Simulation summary

According to HSE06, tetragonal K2CuCl4·2H2O (P42/mnm) has a calculated least direct gap of 3.64 eV.

At the HSE06 + spin-orbit coupling level, CB electrons in orthorhombic RbCdAuS2 (Pcca) shows a highest power factor over relaxation time (300 K) of 4.7 ×10¹⁰ W/(m K² s), a highest power factor over relaxation time (600 K) of 14 ×10¹⁰ W/(m K² s) and a highest power factor over relaxation time (900 K) of 26 ×10¹⁰ W/(m K² s).